Ca$_{2}$LaMoO$_{6}$ (space group P2$_{1}$/c) was studied in r2SCAN+U, where its elastic stiffness C46 equals -3.1 GPa.

Within r2SCAN+U, Bi$_{2}$FeGaO$_{6}$ (01$\bar{1}$2) (space group R3) is found to have an E$_{surf}$ of 0.76 J m⁻².

Within r²SCAN, Nb-site Pd in NbAu$_{2}$ (space group P6/mmm) (on 1 of 9 sublattice sites) is found to have a lattice constant a of 4.667 Å, a c of 2.739 Å, a ⟨d⟩ from the doped site to its 14 NNs of 2.986 Å and a relative change in volume per atom of 0.091 %.

Within HSE06 + SOC, negative charge carriers (e⁻) in microcline (KAlSi$_{3}$O$_{8}$) is found to have a S (900 K, doping 1e+18 cm⁻³) of -547 μV/K, a S (900 K, doping 1e+19 cm⁻³) of -350 μV/K and a S (900 K, doping 1e+20 cm⁻³) of -166 μV/K.

ZrRuB$_{2}$ (space group Pnma) was studied in r²SCAN, where its ρ equals 7.75 g/cm³, its energy above the convex hull of competing phases equals 20 meV/atom, its E$_{coh}$ equals 6.88 eV per atom and its N(E$_{F}$) equals 0.23 per eV per atom.

SrNiPtGa$_{2}$ (space group P4/nmm) was studied in r²SCAN, where its N_4d(E$_{F}$) of Sr in states/(eV·Sr atom) equals 0.33, its N_3d(E$_{F}$) of Ni in states/(eV·Ni atom) equals 0.68, its N_5d(E$_{F}$) of Pt in states/(eV·Pt atom) equals 0.25, its N_4s(E$_{F}$) of Ga in states/(eV·Ga atom) equals 0.075 and its N_4p(E$_{F}$) of Ga in states/(eV·Ga atom) equals 0.43.

C$_{16}$H$_{6}$O$_{8}$Pb$_{2}$ (space group C2/m) was studied in r2SCAN+rVV10, where its convex hull distance ΔE$_{hull}$ equals 172 meV/atom, its E$_{coh}$ equals 5.73 eV per atom, its ρ equals 3.54 g/cm³ and its formation energy E$_{f}$ calculated with spin–orbit coupling (SOC) equals -0.513 eV per atom.

Ca$_{3}$SeO$_{6}$ (space group R$\bar{3}$) (absolute temperature 300 K) was studied in r²SCAN, where its phonon frequency below which 50% of the heat is carried equals 72 cm-1 and its phonon frequency below which 90% of the heat is carried equals 156 cm-1.